Ba2SrRhO6 (Fm-3m) / r2SCAN shifted to the HSE06 gap / direct absorption at 589 nm 37 per μm / efficiency of an ideal solar cell 0.5 μm thick by direct absorption 20.0 %
TaRh3Co3Al (No. 38) / MACE-MPA-0 (machine-learned potential) / lowest optical phonon at the zone centre (negative if imaginary) 80.92 cm⁻¹
TaPd2 (No. 139) / HSEsol / density of states within about 0.2 eV of the Fermi level 0.320 states/eV per atom / mean Fermi velocity 5.949 10⁵ m/s
LaRh2Si (No. 63) / r2SCAN / states at the Fermi level per eV per atom of its element (La 5d) 0.40 / states at the Fermi level per eV per atom of its element (La 4f) 0.054 / states at the Fermi level per eV per atom of its element (Rh 4d) 0.32 / states at the Fermi level per eV per atom of its element (Si 3p) 0.22
Zr2AuGa (No. 123) / r2SCAN / field gradient Vzz (Zr) -3.81 ×10²¹ V/m² / field gradient's asymmetry (Zr) 0.02 / quadrupole coupling size (Zr) 16.2 MHz / highest NQR line (Zr) 4.87 MHz / field gradient Vzz (Ga) -8.15 ×10²¹ V/m² / field gradient's asymmetry (Ga) 0.00
K2Cd2SPo2 (No. 12) / PBEsol / energy of formation -0.7 eV/atom
P63mc AlN(10-10) on R-3m CaGa2As2(10-14) / r2SCAN+rVV10 with HSE06 band edges / valence offset (film less substrate) -3.40 eV / conduction offset (film less substrate) 1.84 eV
LiYGa4 (No. 187), (10-10) face, outermost layer Li (out of LiY), subsurface 2 Ga / r2SCAN / work function 3.3 eV
Rh6PdPt (No. 123) / r2SCAN / reflectance (450 nm) 77 % / reflectance (550 nm) 81 % / reflectance (633 nm) 81 % / reflectance (650 nm) 81 %
Ba2Zn3SnGe4 (No. 115) / r2SCAN / plasma frequency 4.97 eV / rms Fermi velocity 10.4 ×10⁵ m/s / resistivity times mean free path 22.6 ×10⁻¹⁶ Ω m² / lowest plasma frequency 0.76 eV / highest plasma frequency 6.06 eV / resistivity times mean free path along best axis 15.3 ×10⁻¹⁶ Ω m²
LiNbO3-type zinc metatitanate (No. 161), +1.6% strain along [1-100], no Poisson relaxation / rigid-ion Morse (force field) / energy relative to the unstrained cell 2.767 meV/atom / uniaxial stress, positive in tension 5.354 GPa
Mn3Cr3V2O16 (No. 1) / r2SCAN+U / Curie temperature 97 K / mean field temperature 224 K / Curie Weiss temperature 213 K